* tetragonal V2NiPd5 (#139): SevenNet-l3i5 (machine-learned potential) minimum optical phonon frequency ω_min at the Γ point (imaginary modes negative) -64.06 cm-1
* rhombohedral YCoRu2Ga4 (#166): r²SCAN 4d orbital population per Y atom (occupied states) 2.0, occupied Y 4d band center relative to the Fermi level -2.21 eV, 3d orbital population per Co atom (occupied states) 8.0, occupied Co 3d band center relative to the Fermi level -1.66 eV, 4d orbital population per Ru atom (occupied states) 7.5, occupied Ru 4d band center relative to the Fermi level -2.18 eV
* hexagonal K6MoP4 (#186): r²SCAN+rVV10 me* 2.10 m₀
* monoclinic NiSeO2 (#5): r²SCAN+U+rVV10 shifted to the HSE06 gap n at 589 nm along the indicatrix axis 13° from the crystallographic c axis 2.45, index of refraction at 10° to the a-axis for a wavelength of 589 nm 2.84, refractive index for 589 nm light polarised parallel to the b-axis 2.89
* ZnGeAs1.5P0.5 (I-42d), random alloy: r²SCAN volume per atom 21.8 Å^3/atom
* cubic ScCoRhIn (#216): r²SCAN Fermi-level density of states 0.33 per eV per atom
* orthorhombic Sc5AsSe4 (#71), (0 0 1) slab, outermost layer ScSe, subsurface ScSe: r²SCAN E_vac − EF 3.08 eV
* tetragonal La3AgN3 (#123): r²SCAN C_abs/V of a small sphere in water (400–700 nm) 8.2 μm²/μm³, C_abs/V of a small sphere in water (700–1350 nm) 14 μm²/μm³
* Ni4GaB (Immm): r²SCAN magnitude of e²qQ/h at the B site 0.429 MHz, B NQR frequency ν_NQR (highest line) 0.214 MHz
* orthorhombic LaPtZn2Si (#44): r²SCAN ε2 at 3 eV excluding the intraband (Drude) term 10, ε2 at 5 eV excluding the intraband (Drude) term 9.8
* MgCdSnO4 (Imma): r²SCAN mean Bader effective charge QB of Mg 1.76 e, mean Bader effective charge QB of Cd 1.27 e, mean Bader effective charge QB of Sn 2.51 e, mean Bader effective charge QB of O -1.39 e
* orthorhombic Co7Ni5 (#25): HSE12s average DOS within approximately ±0.4 eV of the Fermi level 0.252 states/eV per atom, DOS spin polarization near EF -22.27 %, largest on-site spin moment 2.237 Bohr magnetons